First-principles data

With HSE, we obtain for RbTlCuAuI4 (No. 5) (+1% uniaxial deformation along [100], cell otherwise fixed) a softest optical mode frequency at q = 0 (negative if unstable) of 18.76 cm⁻¹.
Calculations on Sr5As3H (No. 193) with HSE yield a theoretical direct gap E_g^dir of 1.31 eV and a theoretical energy gap including spin-orbit interaction of 1.24 eV.